{"formula": "HfIr5Al4", "sg": "P4/mmm", "xc": "DFT-r2SCAN", "distance to the convex hull [meV per atom]": 0.0, "cohesive energy [eV/atom]": 6.69, "DOS at the Fermi level [per eV per atom]": 0.16, "unenhanced Sommerfeld coefficient γ [mJ/(mol K²)]": 3.7, "crystallographic density D_x [g/cc]": 14.63, "ΔH_f (incl. SOC) [eV/atom]": -1.032}
{"formula": "Ruddlesden–Popper Sr₄Ru₃O₁₀", "sg": "Cmce", "xc": "DFT-r2SCAN", "distance to the convex hull [meV per atom]": 0.0, "cohesive energy [eV/atom]": 5.38, "DOS at the Fermi level [per eV per atom]": 0.16, "unenhanced Sommerfeld coefficient γ [mJ/(mol K²)]": 6.5, "crystallographic density D_x [g/cc]": 6.20}
{"formula": "lead monoselenide (PbSe)", "sg": "P6₃/mmc", "xc": "PET-OMAD-S (machine-learned potential)", "lowest optical phonon frequency at Γ (imaginary shown as negative) [cm-1]": 34.42, "average linear thermal expansion coefficient at 300 K [ppm/K]": 22.71, "α_⊥c(300 K) [ppm/K]": 22.98, "linear thermal expansion coefficient parallel to the c axis at 300 K [ppm/K]": 22.16, "Grüneisen parameter at 300 K": 2.150, "heat capacity at constant pressure (300 K) [J/(mol K)]": 51.40, "observed": "PbSe (Fm-3m): linear thermal expansion coefficient = 19.4 10⁻⁶/K (298 K); PbSe (NaCl type, Fm-3m): Grüneisen parameter = 1.65; PbSe (cubic, Fm-3m): linear thermal expansion coefficient = 19.4 10⁻⁶/K (300 K), heat capacity = 50.2 J/(mol K) (298 K); PbSe (rock-salt, Fm-3m): linear thermal expansion coefficient = 19.5 10⁻⁶/K (300 K)"}
{"formula": "Cu1 Ni1 Te1", "case": "(001) surface slab, slab thickness of about 12 Å, indexed in the ordered cell, Cu atoms nearest the surface replaced with Ag", "xc": "PBEsol+DMFT", "γ [mJ/(mol K²)]": 6.621}